compound & space group & method & remark & result \\
\hline
RbLiHfF6 & P312, No. 149 & HSE06 & - & unit cell volume (9 atoms) 156.5 Å³ \\
cubic perovskite NdCoO3 & Pm-3m & GGA-PBE & - & unit cell volume (5 atoms) 54.40 Å³ \\
Y2RuIrGa4 & Amm2, No. 38 & r²SCAN & - & unit cell volume 291.7 Å³; number of atoms in the cell 16; volume per atom 18.23 Å³ \\
MoMnBr5 & C2/c, No. 15 & r²SCAN & - & unit cell volume (Z = 4) 887.9 Å³ \\
BaLiSi & P63/mmc, No. 194 & r²SCAN & doubtful: it relaxed to a cell whose proportions differ from the given one's by over 8% & unit cell volume (6 atoms) 175.8 Å³ \\
tetradymite (Bi2Te2S) & - & r2SCAN+rVV10 & - & unit cell volume (hexagonal axes, 15 atoms) 480.6 Å³ \\
Ru2FePb & Fm-3m, No. 225 & GGA-PBE & - & unit cell volume 251.6 Å³; number of atoms in the cell 16 \\
HfAgZn2 & Fm-3m, No. 225 & HSE06 & - & unit cell volume (16 atoms) 268.3 Å³ \\
NaNO2 (sodium nitrite) & Imm2, No. 44 & PET-OMAD-S (machine-learned potential) & - & unit cell volume 107.2 Å³; number of formula units Z 2; volume per atom 13.40 Å³ \\
Cs4CrAgAs3 & P21/m, No. 11 & r²SCAN & - & unit cell volume (Z = 2) 678.1 Å³ \\
InSbSeTe2 & R3m, No. 160 & LDA & - & unit cell volume (hexagonal axes) 430.3 Å³; number of atoms in the cell 15 \\
TlIn5I6 & C2/m, No. 12 & r2SCAN+rVV10 & - & unit cell volume 982.8 Å³; number of formula units Z 2; volume per atom 40.95 Å³ \\